{"formula": "Mn2ZrSe4", "sg": "P4122", "xc": "r2SCAN", "unit cell volume (28 atoms) [Å³]": 678.2}
{"formula": "Rb3W", "sg": "Fm-3m", "xc": "PET-OMAD-S (machine-learned potential)", "unit cell volume (16 atoms) [Å³]": 634.7}